Simulation summary

AsLi6Sb (space group P-6m2, hexagonal) / r²SCAN+SOC / volume of the unit cell 143.7 Å³ / number of formula units Z 1
AlZrF7 (space group Imma) / DFT-PBE / volume of the unit cell (36 atoms) 576.7 Å³ / volume per atom 16.02 Å³
Cr4Mn3O12Y (space group Im-3, cubic) / PBE+U / volume of the unit cell 418.4 Å³ / number of atoms in the cell 40
HfIr6Sc5 (space group Immm, orthorhombic) / DFT-r2SCAN / volume of the unit cell (Z = 2) 402.5 Å³ / volume per atom 16.77 Å³
Cu3AsSe2S2 (space group Cmm2) / AM05 / volume of the unit cell (Z = 2) 312.2 Å³
beta-Nb2C (space group P-31m) / DFT-r2SCAN / volume of the unit cell (Z = 3) 126.4 Å³ / volume per atom 14.05 Å³
MgCdSe2 (space group P3m1) / PBEsol+D3 / volume of the unit cell 104.9 Å³ / number of formula units Z 1 / volume per atom 26.23 Å³
IrSnTe (space group P21/c, monoclinic) / DFT-r2SCAN / volume of the unit cell 272.4 Å³ / number of atoms in the cell 12 / volume per atom 22.70 Å³
Bi2Li5SnYb2 (space group I4mm, tetragonal) / r²SCAN+rVV10 / volume of the unit cell (Z = 2) 443.0 Å³
VWSe2Te2 (space group P3m1) / r²SCAN+rVV10 / volume of the unit cell 138.4 Å³ / number of atoms in the cell 6
NbSSe (space group P3m1) / GFN1-xTB (tight binding) / volume of the unit cell 195.7 Å³ / number of formula units Z 4
SbInS3 (space group R3c) / DFT (LDA) / volume of the unit cell (hexagonal axes) 704.2 Å³ / number of formula units Z 6